Simulation summary

## GaBAs₂ (P-4m2)
PET-OMAD-S (machine-learned potential) results
volume of the unit cell: 71.21 Å³
number of atoms in the cell: 4
volume per atom: 17.80 Å³

## MnO (manganese monoxide) (Pbca)
r²SCAN+U results
volume of the unit cell (Z = 8): 222.7 Å³
volume per atom: 13.92 Å³

## rhombohedral indium monoselenide
rev-vdW-DF2 results
volume of the unit cell (hexagonal axes): 358.3 Å³
number of formula units Z: 6

## PbVO₅SeF (Pbca)
PBE+D3 results
volume of the unit cell: 1054 Å³
number of formula units Z: 8
volume per atom: 14.64 Å³

## CuAg₃Br₈ (R-3m)
DFT-LDA results
volume of the unit cell (hexagonal axes): 838.5 Å³
number of atoms in the cell: 36
volume per atom: 23.29 Å³

## Mg₂SbS (R-3m)
r2SCAN meta-GGA results
volume of the unit cell (hexagonal axes): 254.6 Å³
number of atoms in the cell: 12

## rock-salt barium sulphide (Fm-3m)
GGA-PBEsol results
volume of the unit cell: 253.7 Å³
number of atoms in the cell: 8
volume per atom: 31.72 Å³

## OsSe₂ (osmium diselenide) (Pa-3)
PET-OMat-S (machine-learned potential) results
volume of the unit cell (12 atoms): 217.9 Å³

## Al₅As₃Sb₂ (C2)
GGA-PBE results
volume of the unit cell: 520.8 Å³
number of formula units Z: 2

## MoNaCs₂F₆ (P-6m2)
r2SCAN meta-GGA results
volume of the unit cell (20 atoms): 362.8 Å³

## Mo₂YB₆ (P6/mmm)
GGA-PBEsol results
volume of the unit cell (Z = 1): 85.04 Å³

## Na2Ba4Mo2O11 (Amm2)
r2SCAN meta-GGA results
volume of the unit cell (38 atoms): 590.1 Å³